Simulation summary

Cr2HfB2 (space group I4/mmm) was studied in DFT (r2SCAN), where its shear strain at peak stress equals 25 % and its (001)[100] ideal shear strength equals 40.6 GPa.